triclinic Ge<sub>2</sub>CSi<sub>7</sub> in P1, No. 1 | DFT-r2SCAN | conventional cell volume (Z = 1): 182.1 Å³ | volume per atom: 18.21 Å³
NaLiZnSnSe4 in Pc | DFT-HSE06 | conventional cell volume: 436.1 Å³ | number of atoms in the cell: 16
cubic platinum monogermanide in P2<sub>1</sub>3, No. 198 | DFT-HSE06 | conventional cell volume: 129.7 Å³ | number of formula units Z: 4 | volume per atom: 16.21 Å³
tetragonal TaMoW<sub>3</sub> in I4mm, No. 107 | DFT (LDA) | conventional cell volume (Z = 2): 156.9 Å³ | volume per atom: 15.69 Å³